Formula & Symmetry & Case & Functional & δ(Os) relative to the ¹⁸⁹Ir source [mm/s] \\
\hline
OsPaCo₂O₈ & Cmmm & 189Os Mössbauer effect & r²SCAN & -1.19 \\
OsNaAsO₆ & C2 & 189Os Mössbauer effect & r²SCAN & -1.10 \\
OsSe₂ & Pa-3 & 189Os Mössbauer effect & r²SCAN & 1.13 \\
OsCa₃Na₃O₈ & R-3m & 189Os Mössbauer effect & r²SCAN & -1.69 \\